crystal	symmetry	theory	cell volume [Å³]	number of atoms in the cell
orthorhombic intermetallic TaCr5	Cmmm	SevenNet-l3i5 (machine-learned potential)	154.1	12